Simulation summary

Formula  Space group  Theory  Result
Ag3PbCl2F6  C2/m  r2SCAN  largest spin magnetic moment in an atom-centered sphere 0.22 Bohr magnetons
monoclinic In<sub>5</sub>V<sub>2</sub>Hf<sub>4</sub>  P2/m, #10  r2SCAN  largest spin magnetic moment in an atom-centered sphere 1.71 Bohr magnetons
monoclinic ZnTi<sub>8</sub>Sb<sub>2</sub>  C2/m, #12  r2SCAN  largest spin magnetic moment in an atom-centered sphere 0.94 Bohr magnetons
orthorhombic FeK<sub>2</sub>O<sub>4</sub>  Pnma, #62  r2SCAN+U  largest spin magnetic moment in an atom-centered sphere 1.42 Bohr magnetons; energy difference E<sub>non</sub>-AM − E<sub>AM</sub> between the most stable non-altermagnetic and altermagnetic orders -0.9 meV per magnetic atom
monoclinic FeHf<sub>2</sub>P  P2<sub>1</sub>/m, #11  r2SCAN  largest spin magnetic moment in an atom-centered sphere 1.88 Bohr magnetons
tetragonal RuCeSi<sub>3</sub>  I4mm, #107  r2SCAN  largest spin magnetic moment in an atom-centered sphere 0.70 Bohr magnetons
Cr3PtN  P-4m2  r2SCAN  largest spin magnetic moment in an atom-centered sphere 2.47 Bohr magnetons
trigonal VIn<sub>2</sub>Te<sub>4</sub>  P-3m1, #164  r2SCAN+rVV10  largest spin magnetic moment in an atom-centered sphere 2.60 Bohr magnetons